DFT results

According to r2SCAN with HSE06 band edges, Tb on Li's site in Li4WO5 (space group P-1) (site 2i at 0.07 0.19 0.7, in the growth that favours it most) (remark: further charges may be stable) has a formation energy with Fermi level in mid gap of -0.89 eV. According to r2SCAN with HSE06 band edges, a Si atom occupying a Ga lattice site (SiGa) in As1 Ga1 S1 Zn1 (space group R3m, no. 160) (defect formation energy minimized over growth conditions) has a formation energy with Fermi level in mid gap of 0.31 eV. According to r2SCAN with HSE06 band edges, a F atom occupying an O lattice site (FO) in Ba1 K1 O7 Si2 Y1 (space group P21/c, no. 14) (Wyckoff position 4e (0.26, 0.54, 0.63), at the chemical potential limit most favorable to the defect) has a formation energy with Fermi level in mid gap of 0.22 eV. At the r2SCAN with HSE06 band edges level, Mg on Ga's site in GaAlP2 (space group R3m) (in the growth that favours it most) shows a formation energy with Fermi level in mid gap of 0.61 eV. According to r2SCAN with HSE06 band edges, In on the Ag site (InAg) in cubic AgIn5S8 (defect formation energy minimized over growth conditions) (remark: further charges may be stable; Its formation energy is below zero at every Fermi level, so either the crystal takes up this defect in bulk, or a competing phase that would limit it isn't listed) has a formation energy with Fermi level in mid gap of -2.01 eV. At the r2SCAN with HSE06 band edges level, Y on the Cu site (YCu) in Cu3 Sb4 Y3 (space group I-43d, no. 220) (defect formation energy minimized over growth conditions) (remark: further charges may be stable) shows a formation energy with Fermi level in mid gap of 5.74 eV. At the r2SCAN with HSE06 band edges level, Bi on the Ca site (Bi(Ca)) in Bi1 Ca2 O6 V1 (space group Cmc21, no. 36) (defect formation energy minimized over growth conditions) shows a formation energy with Fermi level in mid gap of 0.30 eV. According to r2SCAN+rVV10 with HSE06 band edges, interstitial H in MgGa2SnAs4 (space group I-42m) (in the growth that favours it most) has a formation energy with Fermi level in mid gap of 1.67 eV. At the r2SCAN with HSE06 band edges level, an As atom occupying a P lattice site (AsP) in Ca1 In2 P2 (space group P63/mmc, no. 194) (defect formation energy minimized over growth conditions) shows a formation energy with Fermi level in mid gap of 0.02 eV. At the r2SCAN with HSE06 band edges level, a vacant La site (VLa) in Ba1 La2 S5 Zn1 (space group I4/mcm, no. 140) (defect formation energy minimized over growth conditions) (remark: further charges may be stable) shows a formation energy with Fermi level in mid gap of 1.09 eV. At the r2SCAN+rVV10 with HSE06 band edges level, a N atom occupying a Te lattice site (NTe) in Cd7 Hg1 Te8 (space group F-43m, no. 216) (Wyckoff position 16e (0.38, 0.38, 0.38), at the chemical potential limit most favorable to the defect) shows a formation energy with Fermi level in mid gap of 3.56 eV. At the r2SCAN+rVV10 with HSE06 band edges level, interstitial H (H(i)) in As2 In1 K2 Li1 (space group Cmce, no. 64) (defect formation energy minimized over growth conditions) shows a formation energy with Fermi level in mid gap of 1.38 eV. According to r2SCAN+rVV10 with HSE06 band edges, As on the In site (AsIn) in As1 In1 Se3 (space group Cmc21, no. 36) (defect formation energy minimized over growth conditions) (remark: further charges may be stable) has a formation energy with Fermi level in mid gap of 0.26 eV. According to r2SCAN+rVV10 with HSE06 band edges, a vanadium atom occupying a Zn lattice site in Cd1 S1 Te4 Zn4 (space group Imm2, no. 44) (4d (0, 0.41, 0.05), growth limit minimizing the defect's ΔH_f) (remark: further charges may be stable) has a formation energy with Fermi level in mid gap of 1.48 eV. At the r2SCAN+rVV10 with HSE06 band edges level, F on Te's site in Cd3BeTe4 (space group P-43m) (in the growth that favours it most) shows a formation energy with Fermi level in mid gap of 1.95 eV. At the r2SCAN with HSE06 band edges level, a Mg atom occupying an Al lattice site (MgAl) in Al4 O15 Sr6 Y2 (space group C2, no. 5) (growth environment most conducive to this defect, lattice site 4c (0.19, 0.05, 0.76)) shows a formation energy with Fermi level in mid gap of 0.19 eV. At the r2SCAN with HSE06 band edges level, a Tm atom occupying a Zn lattice site (TmZn) in wurtsalt ZnZrN2 (in equilibrium with the host's decomposition products) (remark: further charges may be stable) shows a formation energy with Fermi level in mid gap of 1.36 eV. According to r2SCAN+rVV10 with HSE06 band edges, a vacant O site (VO) in I2 K2 O1 Rb2 (space group I4/mmm, no. 139) (defect formation energy minimized over growth conditions) (remark: further charges may be stable) has a formation energy with Fermi level in mid gap of 0.07 eV. At the r2SCAN with HSE06 band edges level, a F atom occupying an O lattice site (FO) in Na1 O4 Rh1 Zr1 (space group Imma, no. 74) (Wyckoff position 8i (0.21, 0.25, 0.0), at the chemical potential limit that most favours the defect) (remark: further charges may be stable) shows a formation energy with Fermi level in mid gap of 1.51 eV. At the r2SCAN with HSE06 band edges level, Zn on the La site (ZnLa) in double perovskite lanthanum zinc titanate (defect formation energy minimized over growth conditions) shows a formation energy with Fermi level in mid gap of 0.90 eV. At the r2SCAN with HSE06 band edges level, an Al atom occupying a Si lattice site (AlSi) in Ag1 Cu1 Hg1 Se4 Si1 (space group I-4, no. 82) (defect formation energy minimized over growth conditions) shows a formation energy with Fermi level in mid gap of 0.54 eV. At the r2SCAN with HSE06 band edges level, a vacant O site (VO) in Bi2 Ge1 O5 (space group Cmc21, no. 36) (8b lattice site, (x, y, z) = (0.25, 0.01, 0.72), growth limit where this defect forms most easily) (remark: further charges may be stable) shows a formation energy with Fermi level in mid gap of 0.25 eV. At the r2SCAN with HSE06 band edges level, Cl on S's site in IrPS (space group P213) (in the growth that favours it most) (remark: further charges may be stable) shows a formation energy with Fermi level in mid gap of 1.36 eV. At the r2SCAN with HSE06 band edges level, interstitial H in In6WO12 (space group R-3) (in the growth that favours it most) (remark: further charges may be stable) shows a formation energy with Fermi level in mid gap of -0.41 eV. According to r2SCAN with HSE06 band edges, Sn on the Si site (SnSi) in Ba1 O9 Si3 Sn1 (space group P-6c2, no. 188) (defect formation energy minimized over growth conditions) has a formation energy with Fermi level in mid gap of 1.83 eV. According to r2SCAN with HSE06 band edges, an O self-interstitial (O(i)) in 2H-copper scandium oxide (space group P63/mmc, no. 194) (defect formation energy minimized over growth conditions) has a formation energy with Fermi level in mid gap of 0.81 eV. At the r2SCAN with HSE06 band edges level, a La atom occupying a Ca lattice site (LaCa) in Al1 B1 Ca1 O4 (space group Ccc2, no. 37) (defect formation energy minimized over growth conditions) (remark: further charges may be stable) shows a formation energy with Fermi level in mid gap of -0.48 eV. At the r2SCAN+rVV10 with HSE06 band edges level, a Br atom occupying a Se lattice site (BrSe) in high-temperature germanium(IV) selenide (Wyckoff position 4e (0.23, 0.12, 0.9), at the chemical potential limit most favorable to the defect) shows a formation energy with Fermi level in mid gap of 1.11 eV. At the r2SCAN+rVV10 with HSE06 band edges level, a P atom occupying a S lattice site (PS) in BS2 (boron disulfide) (space group P21/c, no. 14) (Wyckoff position 4e (0.39, 0.74, 0.78), at the chemical potential limit most favorable to the defect) shows a formation energy with Fermi level in mid gap of 1.32 eV. At the r2SCAN+rVV10 with HSE06 band edges level, C vacancy in C6H4CsNO3 (space group P21/c) (site 4e at 0.49 0.0 0.66, in equilibrium with the phases into which the crystal would decompose) (remark: further charges may be stable) shows a formation energy with Fermi level in mid gap of 0.46 eV. At the r2SCAN+rVV10 with HSE06 band edges level, Al on Zn's site in MgZnSe2 (space group I-42d) (in the growth that favours it most) shows a formation energy with Fermi level in mid gap of -0.36 eV. According to r2SCAN with HSE06 band edges, a vacant S site (VS) in La2 O5 S2 Ti2 (space group I4/mmm, no. 139) (defect formation energy minimized over growth conditions) (remark: further charges may be stable; By its imaginary polar vibration the perfect crystal would distort at 0 K, and these numbers are for the undistorted form) has a formation energy with Fermi level in mid gap of -0.01 eV.